Calculated properties

Crystal, Space group, System, Method, Remark, Result
Ti3Pt4Sb4, I-42m, -, r²SCAN, -, isochoric heat capacity (50 K) 81 J/(mol K); isochoric heat capacity (100 K) 176 J/(mol K); isochoric heat capacity (200 K) 241 J/(mol K); isochoric heat capacity (298 K) 258 J/(mol K); isochoric heat capacity (600 K) 271 J/(mol K); isochoric heat capacity (1000 K) 273 J/(mol K)
ScIrPdZn, "F-43m, cubic", -, r²SCAN, -, energy above hull 94 meV/atom; cohesive energy 4.95 eV/atom; states at Fermi level 0.27 per eV per atom; unenhanced Sommerfeld coefficient 2.56 mJ/(mol K²); density 11.1 g/cm³; formation energy with spin-orbit coupling -0.749 eV/atom
BaBi2O4, "C2/m, monoclinic", -, r2SCAN+rVV10, -, vibrational entropy (50 K) 31.5 J/(mol K); vibrational entropy (100 K) 79.1 J/(mol K); vibrational entropy (200 K) 154.7 J/(mol K); vibrational entropy (298 K) 210.7 J/(mol K); vibrational entropy (600 K) 322.0 J/(mol K); vibrational entropy (1000 K) 408.8 J/(mol K)
Y6CP2Se3, "C2/m, monoclinic", -, r²SCAN, -, energy above hull 7 meV/atom; cohesive energy 5.72 eV/atom; states at Fermi level 0.30 per eV per atom; unenhanced Sommerfeld coefficient 8.6 mJ/(mol K²); density 5.21 g/cm³
Eu3AlVS7, "P63, hexagonal", -, r²SCAN, -, energy above hull 3 meV/atom; cohesive energy 4.78 eV/atom; states at Fermi level 1.00 per eV per atom; unenhanced Sommerfeld coefficient 28.2 mJ/(mol K²); density 4.68 g/cm³
Y3Pd4In7, "C2/m, monoclinic", -, r²SCAN, -, energy above hull 48 meV/atom; cohesive energy 3.95 eV/atom; states at Fermi level 0.43 per eV per atom; unenhanced Sommerfeld coefficient 14.0 mJ/(mol K²); density 8.13 g/cm³
CaSc3Zn4, "P4/mmm, tetragonal", -, r²SCAN, -, energy above hull 40 meV/atom; cohesive energy 2.84 eV/atom; states at Fermi level 0.65 per eV per atom; unenhanced Sommerfeld coefficient 12.16 mJ/(mol K²); density 4.61 g/cm³
RbNa2(O2)2, "P1, triclinic", -, r²SCAN, -, energy above hull 57 meV/atom; cohesive energy 3.07 eV/atom; states at Fermi level 0.38 per eV per atom; unenhanced Sommerfeld coefficient 6.30 mJ/(mol K²); density 3.08 g/cm³
TaVO4, "I41md, tetragonal", -, r2SCAN+U, -, isochoric heat capacity (50 K) 13.2 J/(mol K); isochoric heat capacity (100 K) 40.8 J/(mol K); isochoric heat capacity (200 K) 87.6 J/(mol K); isochoric heat capacity (298 K) 112.2 J/(mol K); isochoric heat capacity (600 K) 138.0 J/(mol K); isochoric heat capacity (1000 K) 145.2 J/(mol K)
ZrRuSi, "Pnma, orthorhombic", -, PBEsol+DMFT, -, electronic heat capacity coefficient γ 2.940 mJ/(mol K²)
CaMgAl4, "F-43m, cubic", -, r²SCAN, -, energy above hull 25 meV/atom; cohesive energy 3.19 eV/atom; states at Fermi level 0.41 per eV per atom; unenhanced Sommerfeld coefficient 5.88 mJ/(mol K²); density 2.39 g/cm³
ZrNiBi, "Cmcm, orthorhombic", -, PBEsol+DMFT, -, electronic heat capacity coefficient γ 4.290 mJ/(mol K²)
"melt-quenched amorphous SiCOH (atomic ratio Si:C:O:H = 58:19:7:16, 2.481 g/cm3)", -, -, r2SCAN+rVV10, a learned potential made the glass, vibrational entropy at 300 K 1.61 k_B per atom; zero-point energy 111 meV/atom
Mg3Co2Si, "Fd-3m, cubic", -, r²SCAN, -, energy above hull 11 meV/atom; cohesive energy 3.38 eV/atom; states at Fermi level 0.47 per eV per atom; unenhanced Sommerfeld coefficient 6.66 mJ/(mol K²); density 4.08 g/cm³
Y3TaO7, "P-1, triclinic", -, r²SCAN, -, isochoric heat capacity (50 K) 33 J/(mol K); isochoric heat capacity (100 K) 92 J/(mol K); isochoric heat capacity (200 K) 175 J/(mol K); isochoric heat capacity (298 K) 216 J/(mol K); isochoric heat capacity (600 K) 256 J/(mol K); isochoric heat capacity (1000 K) 267 J/(mol K)
Y3Co2Ga4, C2/m, -, r²SCAN, -, energy above hull 33 meV/atom; cohesive energy 4.25 eV/atom; states at Fermi level 0.53 per eV per atom; unenhanced Sommerfeld coefficient 11.25 mJ/(mol K²); density 6.28 g/cm³
Ta2CuPdAl2, "C2/m, monoclinic", -, PBEsol+DMFT, -, electronic heat capacity coefficient γ 8.994 mJ/(mol K²)
amorphous Si77Y23 oxynitride with 47% N, -, -, r2SCAN+rVV10, a learned potential made the glass, vibrational entropy at 300 K 1.65 k_B per atom; zero-point energy 98.2 meV/atom
GaNbO4, "P2/c, monoclinic", -, r²SCAN, -, vibrational entropy (50 K) 4.2 J/(mol K); vibrational entropy (100 K) 19.8 J/(mol K); vibrational entropy (200 K) 61.8 J/(mol K); vibrational entropy (298 K) 101.4 J/(mol K); vibrational entropy (600 K) 189.6 J/(mol K); vibrational entropy (1000 K) 261.6 J/(mol K)
NaCaP, "P-62m, hexagonal", -, PBEsol, -, entropy at 298.15 K 91.32 J/(mol K)
TbNiSb2, P4/nmm, "(100) surface, 4.3 Å film", PBEsol+DMFT, -, electronic heat capacity coefficient γ 6.564 mJ/(mol K²)
LaYRu4P4, "P4/mmm, tetragonal", -, r²SCAN, -, isochoric heat capacity (50 K) 50 J/(mol K); isochoric heat capacity (100 K) 121 J/(mol K); isochoric heat capacity (200 K) 195 J/(mol K); isochoric heat capacity (298 K) 222 J/(mol K); isochoric heat capacity (600 K) 242 J/(mol K); isochoric heat capacity (1000 K) 247 J/(mol K)
Y5Sn11, Immm, -, r²SCAN, -, energy above hull 10 meV/atom; cohesive energy 4.12 eV/atom; states at Fermi level 0.40 per eV per atom; unenhanced Sommerfeld coefficient 15.2 mJ/(mol K²); density 6.95 g/cm³; formation energy with spin-orbit coupling -0.590 eV/atom
CaCoRuGe2, "I-4m2, tetragonal", -, PBEsol+DMFT, -, electronic heat capacity coefficient γ 8.305 mJ/(mol K²)
Ba3AgSbO6, "R-3c, rhombohedral", -, r²SCAN, -, vibrational entropy (50 K) 40 J/(mol K); vibrational entropy (100 K) 110 J/(mol K); vibrational entropy (200 K) 227 J/(mol K); vibrational entropy (298 K) 315 J/(mol K); vibrational entropy (600 K) 491 J/(mol K); vibrational entropy (1000 K) 627 J/(mol K)
half-Heusler MgCuSb, "F-43m, cubic", -, PET-OMAD-S (machine-learned potential), -, mean linear thermal expansion coefficient at 300 K 17.51 10⁻⁶/K; mean Grüneisen parameter at 300 K 1.780; heat capacity at constant pressure at 300 K 72.96 J/(mol K); entropy at 298.15 K 103.44 J/(mol K)
MgVCo4Ga2, "P4/mmm, tetragonal", -, PBEsol+DMFT, -, electronic heat capacity coefficient γ 28.512 mJ/(mol K²)
La2IrO6, P212121, -, "a learned potential, harmonic, at constant volume, without any electrons' part, on a structure that the potential relaxed and DFT didn't", -, harmonic heat capacity at 298 K by a learned potential 177.3 J/(mol K)
Pd3Sn, R-3m, -, PBEsol+DMFT, -, electronic heat capacity coefficient γ 1.532 mJ/(mol K²)
Mg3Pt2Al, "Fd-3m, cubic", -, r²SCAN, -, isochoric heat capacity (50 K) 37.2 J/(mol K); isochoric heat capacity (100 K) 84.0 J/(mol K); isochoric heat capacity (200 K) 124.8 J/(mol K); isochoric heat capacity (298 K) 137.4 J/(mol K); isochoric heat capacity (600 K) 146.4 J/(mol K); isochoric heat capacity (1000 K) 148.2 J/(mol K)
CuFe5Se8, "F-43m, cubic", -, PBEsol+DMFT, -, electronic heat capacity coefficient γ 63.84 mJ/(mol K²)
GdCuGa3, "I4mm, tetragonal", -, r²SCAN, -, energy above hull 0.0 meV/atom; cohesive energy 3.82 eV/atom; states at Fermi level 0.26 per eV per atom; unenhanced Sommerfeld coefficient 3.05 mJ/(mol K²); density 8.03 g/cm³